[PET-OMAD-S (machine-learned potential)] Na4ICl3 [Pm-3m]: unit-cell volume = 202.3 Å³, number of formula units Z = 1
[r2SCAN] tetragonal NaAgGa2S4 [I-42m, tetragonal]: unit cell volume = 353.0 Å³, number of formula units Z = 2, volume per atom = 22.06 Å³